{"compound": "tetragonal Ni8Pd", "space_group": "I4/mmm, tetragonal", "method": "r²SCAN", "unit cell volume (18 atoms) [Å³]": 198.9, "volume per atom [Å³]": 11.05}
{"compound": "orthorhombic LaCu3S3", "space_group": "Pnma, orthorhombic", "method": "HSE06+D3", "volume of the unit cell (28 atoms) [Å³]": 471.5}
{"compound": "orthorhombic ordered CdSnS0.5Te1.5", "space_group": "Pmmm, orthorhombic", "method": "PBEsol", "cell volume V (8 atoms) [Å³]": 215.1, "volume per atom [Å³]": 26.89}
{"compound": "rhombohedral BaRh2In", "space_group": "R-3m, rhombohedral", "method": "r²SCAN", "unit cell volume (hexagonal axes, Z = 3) [Å³]": 310.9}
{"compound": "tetragonal MgBeSi2As4", "space_group": "I-4, tetragonal", "method": "LDA", "cell volume V (Z = 2) [Å³]": 328.9}
{"compound": "monoclinic Cu2MoO5", "space_group": "P2_1/c, monoclinic", "method": "r²SCAN+U", "volume of the unit cell [Å³]": 429.8, "number of atoms in the cell": 32, "volume per atom [Å³]": 13.43}
{"compound": "orthorhombic Sr2Rh5B4", "space_group": "Fmmm, orthorhombic", "method": "r²SCAN", "unit cell volume (44 atoms) [Å³]": 627.4, "volume per atom [Å³]": 14.26}
{"compound": "tetragonal CdIn4I6", "space_group": "P4/mnc, tetragonal", "method": "r²SCAN+rVV10", "volume of the unit cell (22 atoms) [Å³]": 781.7, "volume per atom [Å³]": 35.53}